formula	space group	functional	result
orthorhombic YF3	No. 62	r2SCAN	mean onsite force constant of the yttrium atoms 247 N/m; mean onsite force constant of the fluorine atoms 113 N/m
MgRhIrSn	F-43m	r2SCAN	σ_abs/V for a small spherical nanoparticle in water at λ = 400–700 nm 17 μm²/μm³; σ_abs/V for a small spherical nanoparticle in water at λ = 700–1350 nm 6.6 μm²/μm³